- LiFeP3O9 (P212121): r2SCAN+U valence-band separation Ev1 − Ev2 within the VBM spin channel 0.00 eV, energy separation between the spin-up and spin-down valence-band maxima 1.65 eV